Calculated properties

formula & symmetry & functional & result \\
\hline
Hf5Si3 & I4/mcm & DFT (r2SCAN) & volume of the unit cell (32 atoms) 583.7 Å³; volume per atom 18.24 Å³ \\
ilmenite-type MgGeO3 & R-3 & revPBE+D3 & volume of the unit cell (hexagonal axes) 299.8 Å³; number of formula units Z 6; volume per atom 9.992 Å³ \\
La2Pt2Pd2P3 & I-4m2 & hybrid DFT (HSE06) & volume of the unit cell (18 atoms) 336.5 Å³ \\
Ga3P2As & P3m1 & PET-MAD-S 1.6 (machine-learned potential) & volume of the unit cell 126.3 Å³; number of formula units Z 1; volume per atom 21.05 Å³ \\
NiIn7V8O32 & C2/m & DFT (r2SCAN) & volume of the unit cell 1275 Å³; number of formula units Z 2 \\
GeZrO4 & P4/nbm & DFT (PBE) & volume of the unit cell 127.2 Å³; number of formula units Z 2; volume per atom 10.60 Å³ \\
Pb2Ti5O12 & P21/m & r²SCAN+U+rVV10 & volume of the unit cell 759.6 Å³; number of formula units Z 2 \\
Lu4SO7 & Cm & DFT (r2SCAN) & volume of the unit cell 320.2 Å³; number of formula units Z 2 \\
V2TiSiC4 & P3m1 & MS-PBEl & volume of the unit cell (8 atoms) 93.50 Å³ \\
Nd7B8C8Te2SeS2 & P1 & r²SCAN+rVV10 & volume of the unit cell (56 atoms) 856.8 Å³; volume per atom 15.30 Å³ \\
NaAlSi6O(CN2)4N6 & P1 & PBE0 & volume of the unit cell 729.0 Å³; number of formula units Z 2 \\
LiLa2CuO6 & R-3 & DFT (r2SCAN) & volume of the unit cell (hexagonal axes, Z = 3) 335.1 Å³ \\